{"formula": "MoNbO4", "sg": "Cmmm", "case": "double counting: fixed, bands: pbesol, kelvin: 600", "xc": "PBEsol+DMFT at 600 K with a fixed double counting", "spectral weight on magnetic ions normalised to the total at the poorer edge of the DMFT energy gap, assigned 0 if there is no gap or a broad band sets it [%]": 0.00}
{"formula": "Cm5Ru2O12", "sg": "C2/m", "xc": "r2SCAN shifted to the HSE06 gap", "n(589 nm) at 21° from c": 2.90, "real part of the refractive index at 589 nm with the electric field 39° off the a axis": 3.26, "RI at 589 nm (along b)": 3.97}
{"formula": "TaV2S6", "sg": "P-1", "xc": "r2SCAN+rVV10", "N(EF) [per eV per atom]": 0.14}
{"formula": "Ga10NiPr3", "sg": "Pmmm", "xc": "DFT (r2SCAN)", "superconducting energy gap in the absence of 4f moments [meV]": 0.023, "London magnetic penetration depth with 4f moments neglected [nm]": 65, "coherence length in the absence of 4f local moments [nm]": 4100, "phonon-enhanced Sommerfeld coefficient [mJ/(K² mol of formula units)]": 11, "D(EF) including both spins [per eV per atom]": 0.24, "plasma energy ħω_p [eV]": 3.6}